Computed values

crystal & symmetry & theory & calculated onset above band gap [eV] & onset of direct absorption at 10 per μm [eV] & direct absorption at 589 nm [per μm] & efficiency of an ideal solar cell 0.5 μm thick by direct absorption [%] \\
\hline
Ca$_{3}$P$_{4}$Si & Pnma, orthorhombic & r2SCAN shifted to the HSE06 gap & 0.18 & 2.26 & 1.2 & 18.7 \\
AgGa5Te8 & P-42m & r2SCAN+rVV10 shifted to the HSE06 gap & 0.12 & 2.37 & 7.5 & 28.1 \\
Na$_{7}$NbP$_{4}$ & Pmn2$_{1}$, orthorhombic & r2SCAN shifted to the HSE06 gap & 0.11 & 2.22 & 4.4 & 20.9 \\
Mn$_{2}$S$_{6}$Ti & C2/m, monoclinic & r2SCAN+rVV10 shifted to the HSE06 gap & 0.13 & 1.41 & 27 & 23.9 \\
BaBi$_{2}$Mg$_{2}$ & P$\bar{3}$m1, trigonal & r2SCAN+rVV10 shifted to the HSE06 gap & 0.12 & 1.93 & 23 & 29.0 \\
Cs$_{2}$PaSe$_{3}$ & C2/m, monoclinic & r2SCAN+rVV10 shifted to the HSE06 gap & 0.43 & 4.36 & 0.00 & 4.0 \\
MgO$_{9}$Ru$_{2}$Sr$_{3}$ & P$\bar{3}$m1, trigonal & r2SCAN shifted to the HSE06 gap & 0.30 & 3.00 & 0.00 & 6.8 \\
BaAgCmSe$_{3}$ & Cmcm, orthorhombic & r2SCAN+rVV10 shifted to the HSE06 gap & 0.47 & 3.13 & 0.00 & 8.5 \\
wurtz-kesterite Li$_{2}$Se$_{4}$SnZn & - & r2SCAN shifted to the HSE06 gap & 0.06 & 3.11 & 0.00 & 10.0 \\
O$_{6}$PtTeZn & P4$_{2}$nm, tetragonal & r2SCAN shifted to the HSE06 gap & 0.82 & 3.71 & 0.00 & 4.4 \\
N$_{3}$WY & P2$_{1}$/m, monoclinic & r2SCAN shifted to the HSE06 gap & 0.23 & 3.33 & 0.00 & 10.0 \\
BaAg2OsBr8 & P-1 & r2SCAN+rVV10 shifted to the HSE06 gap & 0.07 & 1.78 & 20 & 30.9 \\
PbS & P63mc & r2SCAN+rVV10 shifted to the HSE06 gap & 0.39 & 2.32 & 5.0 & 15.6 \\
AsCaZn & C2/m, monoclinic & r2SCAN shifted to the HSE06 gap & 0.85 & 1.77 & 26 & 2.0 \\
Li5Ni4MnO10 & P-1 & r2SCAN+U shifted to the HSE06 gap & 0.40 & 2.31 & 0.50 & 15.8 \\
AgCrS2 & P63/mmc & r2SCAN shifted to the HSE06 gap & 0.55 & 2.76 & 0.00 & 8.9 \\
KCd2Zn2As2P & R-3m & r2SCAN shifted to the HSE06 gap & 0.06 & 2.05 & 13 & 27.4 \\
Pb3Bi2S6 & C2/m & r2SCAN shifted to the HSE06 gap + spin-orbit coupling & 0.36 & 1.58 & 29 & 12.0 \\
Cl$_{6}$CsMgMn & C2, monoclinic & r2SCAN+U+rVV10 shifted to the HSE06 gap & 0.06 & 2.67 & 0.82 & 13.2 \\
Ac$_{2}$InMnO$_{6}$ & C2/m, monoclinic & r2SCAN+U shifted to the HSE06 gap & 0.59 & 3.01 & 0.00 & 4.1 \\
CdGaSbSe & R3m, rhombohedral & r2SCAN+rVV10 shifted to the HSE06 gap & 0.11 & 2.25 & 9.6 & 26.6 \\
HfS$_{4}$Ti & C2/m, monoclinic & r2SCAN+rVV10 shifted to the HSE06 gap & 0.11 & 1.87 & 19 & 29.1 \\
LiCmPo2 & R-3m & r2SCAN+rVV10 shifted to the HSE06 gap & 0.37 & 2.26 & 6.2 & 21.2 \\
C$_{8}$H$_{6}$Cl$_{2}$LiN$_{2}$O$_{5}$ & P$\bar{1}$, triclinic & r2SCAN+rVV10 shifted to the HSE06 gap & 0.01 & 1.26 & 0.00 & 12.4 \\